Calculated properties

Q: What does r²SCAN give for PdPtAu2 (R3m, #160)?
A: The ΔHf is -0.01 eV/atom.

Q: What does vdW-DF-cx give for InGaAlN3 (Cm, #8) (remark: doubtful: it includes the strain energy of another functional's geometry)?
A: The ΔHf is -0.83 eV/atom.